formula; symmetry; case; functional; work of adhesion to CaF2(111) by r2SCAN+rVV10 [J/m²]; energy of the interface with CaF2(111) by r2SCAN+rVV10 [J/m²]
NiTi₂Te₆; P3̄m1; partner: CaF2(111); r2SCAN+rVV10; 0.31; 0.50